optB86b-vdW predicts that L12 AlZr3 has an E_form of -0.3 eV/atom. r2SCAN with HSE06 band edges predicts that a-Al2O3 with a crystalline MoVN2 metal gate, interfacial oxygen 7 nm⁻² (remark: a learned potential made the glass; doubtful) has a p-type barrier height of 2.315 eV. r2SCAN gives Fr2TeCl6 in Fm-3m (+0.8% biaxial strain in the (110) plane) a median energy of optical transitions of 7.275 eV, a strain energy E_s of 0.089 meV atom⁻¹ and a mean biaxial stress (tension positive) of 0.172 GPa. r2SCAN + SOC gives n-type carriers in trigonal Ga2Mg2S3Se2 in P-3m1, trigonal a thermoelectric power at 900 K and a carrier density of 1e+18 cm⁻³ of -513 uV/K, a thermoelectric power at 900 K and a carrier density of 1e+19 cm⁻³ of -324 uV/K and a thermoelectric power at 900 K and a carrier density of 1e+20 cm⁻³ of -185 uV/K.